rhombohedral BiCuO12Sr3Ti3 [R3c] was studied in DFT (r2SCAN), where its volume of the conventional unit cell (hexagonal axes) equals 1440 Å³ and its number of formula units Z equals 6. Within DFT-PBEsol, rhombohedral In2O6PbSn [R-3] is found to have a volume of the conventional unit cell (hexagonal axes, 30 atoms) of 472.6 Å³ and a volume per atom of 15.75 Å³. WPt3 [P4/mmm] was studied in DFT (r2SCAN), where its volume of the conventional unit cell equals 61.40 Å³ and its number of formula units Z equals 1. Within DFT-PBEsol, monoclinic AgO2Pd [P2/m] is found to have a volume of the conventional unit cell of 103.7 Å³, a number of formula units Z of 2 and a volume per atom of 12.96 Å³. hexagonal AsTi [P-6m2] was studied in AM05, where its volume of the conventional unit cell equals 33.89 Å³, its number of atoms in the cell equals 2 and its volume per atom equals 16.95 Å³. Within DFT (r2SCAN), cubic C3LiN15Na8 [Pm-3m] is found to have a volume of the conventional unit cell of 351.3 Å³, a number of formula units Z of 1 and a volume per atom of 13.01 Å³. monoclinic Lu4S4SeTe [C2/m] was studied in r2SCAN+D4+SOC, where its volume of the conventional unit cell equals 531.1 Å³ and its number of atoms in the cell equals 20. hexagonal GeHf2N [P6_3/mmc] was studied in rev-vdW-DF2, where its volume of the conventional unit cell equals 121.9 Å³ and its number of atoms in the cell equals 8.